Computed values

compound; symmetry; theory; unit-cell volume [Å³]; number of atoms in the cell; volume per atom [Å³]
monoclinic La4SbTe2Se; P2/m, monoclinic; PET-MAD-S 1.6 (machine-learned potential); 262.2; 8; 32.77